Calculated properties

DFT-r2SCAN predicts that Co₂Mn₃ (#166) has a μ_0M (r2SCAN) of 0.00 T.